Simulation summary

## LiPbS3Sb in P21/m, No. 11
r2SCAN results
energy above hull: 86 meV/atom
cohesive energy: 3.30 eV/atom
density: 5.01 g/cm³
formation energy with spin-orbit coupling: -0.620 eV/atom